| Formula | Space group | Method | Unit-cell volume [Å³] | Number of atoms in the cell |
|---|---|---|---|---|
| C₂CoFe₃Mn₂Sc₂ | Fmmm | GGA-PBEsol | 439.2 | 40 |